monoclinic TlICl (C2/c)
functional: r2SCAN+rVV10
volume of the unit cell (24 atoms): 880.8 Å³
volume per atom: 36.70 Å³

CuAl5 (P4/mmm)
functional: EAM (force field)
conventional cell volume (Z = 1): 95.33 Å³

monoclinic MgV3Si2O8 (C2/c)
functional: r2SCAN+U
unit cell volume: 551.6 Å³
number of atoms in the cell: 56
volume per atom: 9.850 Å³

RbKLiAlF6 (R-3m)
functional: r2SCAN
unit-cell volume (hexagonal axes, 60 atoms): 777.0 Å³

monoclinic SnSi3O8 (C2/m)
functional: PBEsol
volume of the unit cell: 213.5 Å³
number of formula units Z: 2

orthorhombic ordered Ag5AuIn1.5Ga0.5 (Pmmm)
functional: PBEsol
cell volume (16 atoms): 278.9 Å³

tetragonal CrNb12O10 (I4mm)
functional: r2SCAN
unit cell volume: 589.7 Å³
number of formula units Z: 2
volume per atom: 12.82 Å³

1T-SiTe2 (P-3m1)
functional: optB86b-vdW
cell volume V: 82.86 Å³
number of formula units Z: 1
volume per atom: 27.62 Å³

PtTe5 (P21/m)
functional: r2SCAN
cell volume V (Z = 4): 799.0 Å³
volume per atom: 33.29 Å³

Al8OsW11O48 (P2)
functional: r2SCAN
unit cell volume: 1042 Å³
number of atoms in the cell: 68
volume per atom: 15.33 Å³

tetragonal BaAgO2 (P4/mmm)
functional: BEEF-vdW
volume of the conventional unit cell: 70.34 Å³
number of formula units Z: 1

trigonal ordered Ba0.5Sr0.5Mg2Sb2 (P-3m1)
functional: PET-MAD-S 1.6 (machine-learned potential)
conventional cell volume (10 atoms): 313.7 Å³
volume per atom: 31.37 Å³

trigonal Bi4S4I3Cl (P3m1)
functional: PET-OMat-S+D3(BJ) (machine-learned potential)
unit cell volume: 375.1 Å³
number of formula units Z: 1
volume per atom: 31.26 Å³

rhombohedral Ga3In4As4Sb3 (R3m)
functional: PET-OMat-S+D3(BJ) (machine-learned potential)
conventional cell volume (hexagonal axes, Z = 3): 1203 Å³

orthorhombic La2Rh4Pb3 (Cmce)
functional: r2SCAN+rVV10
volume of the unit cell (36 atoms): 770.4 Å³
volume per atom: 21.40 Å³

thortveitite-type Sc2Ge2O7
functional: BEEF-vdW
unit cell volume (Z = 2): 285.2 Å³
volume per atom: 12.97 Å³

rutile VO2
functional: MACE-MPA-0 (machine-learned potential)
remark: doubtful: it relaxed to a cell whose proportions differ from the given one's by over 8%
unit cell volume (6 atoms): 62.04 Å³
volume per atom: 10.34 Å³

Zr2SiGe (Pmmm)
functional: PET-OMat-S (machine-learned potential)
unit cell volume: 75.17 Å³
number of formula units Z: 1

monoclinic ordered Mg0.5Cd0.5Se0.25S0.75 (Cm)
functional: PBEsol
unit cell volume: 391.5 Å³
number of atoms in the cell: 16

orthorhombic NbMo5PtAl (Pmm2)
functional: PBEsol
cell volume: 122.9 Å³
number of atoms in the cell: 8
volume per atom: 15.36 Å³

WV2C2Si (P63/mmc)
functional: PBEsol
cell volume V (12 atoms): 130.8 Å³

TaRh2 (Pnma)
functional: r2SCAN
unit cell volume: 181.3 Å³
number of atoms in the cell: 12

tetragonal CoI2 (P4/mmm)
functional: PBE+D3(BJ)
remark: not the ground state; doubtful
volume of the unit cell: 107.5 Å³
number of formula units Z: 1

C15 NaPt2
functional: PET-OMat-S (machine-learned potential)
volume of the conventional unit cell (Z = 8): 435.5 Å³
volume per atom: 18.15 Å³